tetragonal RbAgSe (No. 129) was studied in r2SCAN+rVV10, where its unit cell volume equals 164.6 Å³ and its number of atoms in the cell equals 6.
LaB6 (Pm-3m) was studied in r²SCAN, where its unit cell volume (Z = 1) equals 71.61 Å³.
tetragonal Pb4SnS3Se2 (No. 139) was studied in r²SCAN, where its cell volume V (20 atoms) equals 549.1 Å³.
orthorhombic NbHfTaC3 (No. 44) was studied in AM05, where its cell volume V (Z = 2) equals 136.4 Å³ and its volume per atom equals 11.36 Å³.
tetragonal Ca2AgAl7 (No. 99) was studied in r²SCAN, where its volume of the unit cell equals 206.0 Å³ and its number of formula units Z equals 1.
hexagonal BaAg2Ge3 (No. 191) was studied in r2SCAN+SOC, where its cell volume equals 133.9 Å³ and its number of formula units Z equals 1.
Within DFT-LDA, tetragonal ZrAl2Si (No. 139) is found to have a conventional cell volume (Z = 2) of 128.6 Å³.
Sr2MgTeO6 (C2/m) was studied in r²SCAN, where its unit cell volume equals 248.8 Å³ and its number of formula units Z equals 2.
MoB (I41/amd) was studied in HSE, where its volume of the unit cell (16 atoms) equals 162.2 Å³.
rhombohedral TiInCl6 (No. 148) was studied in r²SCAN, where its volume of the conventional unit cell (hexagonal axes) equals 570.7 Å³, its number of atoms in the cell equals 24 and its volume per atom equals 23.78 Å³.
Within r²SCAN, cubic IrPdCuGa (No. 216) is found to have a cell volume V of 215.4 Å³ and a number of formula units Z of 4.
LiSc (P4/nmm) was studied in GGA-PBEsol, where its conventional cell volume (8 atoms) equals 175.9 Å³ and its volume per atom equals 21.99 Å³.
Within PET-OMAD-S+D3(BJ) (machine-learned potential), α-quartz SiO2 (No. 154) is found to have a unit cell volume (Z = 3) of 111.1 Å³.
Within EAM (force field), tetragonal FeAg (No. 123) is found to have a unit cell volume (2 atoms) of 29.95 Å³.
Within MACE-MPA-0 (machine-learned potential), trigonal TaNbN2 (No. 156) is found to have a unit cell volume (4 atoms) of 51.02 Å³ and a volume per atom of 12.76 Å³.
hexagonal ZrWC2 (No. 187) was studied in SevenNet-l3i5 (machine-learned potential), where its unit-cell volume equals 48.36 Å³ and its number of atoms in the cell equals 4.
Within r²SCAN, tetragonal MgCe6Sn (No. 123) (remark: doubtful) is found to have a volume of the conventional unit cell (8 atoms) of 229.3 Å³ and a volume per atom of 28.67 Å³.
Within r²SCAN, hexagonal Ti4MgSiC2 (No. 187) is found to have a unit cell volume (8 atoms) of 113.1 Å³.
Within r2SCAN+U, NiMoO3 (R3c) is found to have a volume of the unit cell (hexagonal axes) of 322.5 Å³ and a number of formula units Z of 6.
monoclinic BaSrNBr (No. 10) was studied in DFT-LDA, where its volume of the unit cell equals 203.7 Å³ and its number of atoms in the cell equals 8.
Within r²SCAN, tetragonal Ba11In6O3 (No. 140) is found to have a cell volume of 2687 Å³ and a number of atoms in the cell of 80.
monoclinic Cd4Mg4Se3Te5 (No. 6) was studied in GGA-PBEsol, where its volume of the conventional unit cell equals 498.7 Å³ and its number of formula units Z equals 1.
monoclinic As4P3I3 (No. 8) was studied in PBE+D3(BJ), where its unit-cell volume (20 atoms) equals 508.3 Å³ and its volume per atom equals 25.41 Å³.
Ti2RhCuAl2 (P-6m2) was studied in r2SCAN+SOC, where its cell volume V equals 87.65 Å³ and its number of atoms in the cell equals 6.
Within GGA-PBEsol, BaLaSn (I4/mmm) is found to have a cell volume V of 457.3 Å³ and a number of formula units Z of 4.
Within r²SCAN, hexagonal La2O3 (No. 191) is found to have a conventional cell volume of 114.2 Å³ and a number of atoms in the cell of 5.
cubic LiAgTe (No. 216) was studied in GGA-PBEsol, where its conventional cell volume equals 274.8 Å³, its number of formula units Z equals 4 and its volume per atom equals 22.90 Å³.
Within DFT-LDA, rhombohedral Y4Te3 (No. 166) is found to have a unit cell volume (hexagonal axes, 21 atoms) of 599.2 Å³ and a volume per atom of 28.53 Å³.
orthorhombic Sr2Al2O5 (No. 61) was studied in r²SCAN, where its unit cell volume equals 983.5 Å³ and its number of atoms in the cell equals 72.
Within PET-MAD-S 1.6 (machine-learned potential), trigonal Ti2MoC2Si (No. 156) is found to have a unit-cell volume (12 atoms) of 144.1 Å³.
Within GGA-PBEsol, VMn3Ge2C2 (P3m1) is found to have a volume of the conventional unit cell of 87.24 Å³, a number of atoms in the cell of 8 and a volume per atom of 10.91 Å³.
Within r²SCAN, rhombohedral HfV2Co (No. 160) is found to have a cell volume V (hexagonal axes, 240 atoms) of 3535 Å³.